Simulation summary

With r2SCAN+rVV10, we obtain for ilmenite-type sodium metaniobate in R3̄ a volume of the unit cell (hexagonal axes, Z = 6) of 378.3 Å³.

With r2SCAN, we obtain for Cu2SiSe3 in Cc a unit cell volume of 495.4 Å³, a number of formula units Z of 4 and a volume per atom of 20.64 Å³.

Calculations on InSCl in R3m with r2SCAN+rVV10 yield a unit cell volume (hexagonal axes, 9 atoms) of 221.0 Å³ and a volume per atom of 24.56 Å³.

With SevenNet-l3i5 (machine-learned potential), we obtain for ordered PdGe₀.₅Si₀.₅ in Pmn2₁ a unit cell volume (8 atoms) of 127.5 Å³.

Calculations on AgNaY₂Sr₂Se₆ in Amm2 with PBEsol yield a unit cell volume (Z = 2) of 604.8 Å³.

Calculations on CdPbSe₂ in Amm2 with r2SCAN+rVV10 yield a unit cell volume of 211.4 Å³ and a number of atoms in the cell of 8.

Calculations on InGa4N3Sb2 in Cm with PBE yield a unit cell volume (Z = 2) of 397.7 Å³.

Calculations on Ir₃InTe₂S₃ in P2₁2₁2₁ with r2SCAN+rVV10 yield a unit cell volume (Z = 4) of 668.5 Å³ and a volume per atom of 18.57 Å³.